Calculated properties

rev-vdW-DF2 predicts that SnY4S7 (P-3m1) has a unit cell volume (Z = 1) of 301.5 Å³.
DFT-r2SCAN gives TaWMoAl (No. 47) a conventional cell volume of 127.2 Å³ and a number of formula units Z of 2.
SevenNet-l3i5 (machine-learned potential) gives RbSrCaO6I (R3) a cell volume V (hexagonal axes) of 502.9 Å³ and a number of formula units Z of 3.
DFT-PBEsol gives HfZrTi4N6 (C2/m) a unit cell volume (Z = 2) of 241.9 Å³.